Calculated properties

With r2SCAN meta-GGA, we obtain for KRhO2 (P6_3/mmc) a mean Bader charge (K) of 0.82 e, a mean Bader charge (Rh) of 1.27 e and a mean Bader charge (O) of -1.04 e.

With HSE06 hybrid DFT, we obtain for Na2LaPaSe4 (P2/m) a calculated band gap of 0.0 eV.

With r²SCAN with HSE06 band edges, we obtain for a crystalline Mo3Au electrode on hafnium silicate, with 2 O/nm² at the interface (remark: a learned potential made the glass; doubtful) a hole barrier of 3.849 eV.

With r2SCAN meta-GGA, we obtain for MgSeO3·2H2O (P2_1/c) an electrons per atom (filled shells, H 1s) of 0.4, a band centre from the valence band top (filled shells, H 1s) of -7.03 eV, an electrons per atom (filled shells, Se 4p) of 2.1, a band centre from the valence band top (filled shells, Se 4p) of -4.43 eV, an electrons per atom (filled shells, O 2p) of 5.1 and a band centre from the valence band top (filled shells, O 2p) of -3.00 eV.

With HSE06 + spin-orbit coupling, we obtain for conduction-band electrons in Zr3Ni4Bi2Sb2 (I-42m) a highest power factor over relaxation time (300 K) of 10 ×10¹⁰ W/(m K² s), a highest power factor over relaxation time (600 K) of 35 ×10¹⁰ W/(m K² s) and a highest power factor over relaxation time (900 K) of 64 ×10¹⁰ W/(m K² s).

Calculations on Mg2ZrRh4Sn (P4/mmm) with r2SCAN meta-GGA yield a mean Bader charge (Mg) of 1.60 e, a mean Bader charge (Zr) of 1.66 e, a mean Bader charge (Rh) of -1.33 e and a mean Bader charge (Sn) of 0.47 e.

With HSE06 hybrid DFT, we obtain for TaW5 (P-3m1) a calculated band gap of 0.0 eV.

With r²SCAN+rVV10, we obtain for N2TeSe2 (C2/m) a bulk over shear modulus of 1.80, a longitudinal sound speed of 2.48 km/s, a transverse sound speed of 1.40 km/s, a mean sound speed of 1.56 km/s, a Debye temperature of 157 K and a minimum lattice thermal conductivity of 0.34 W/(m K).